Computed values

With HSE06 hybrid DFT, we obtain for the O 1s core level of ZrV2O7 (space group Pa-3) a binding energy with respect to the top of the valence band of 526.36 eV.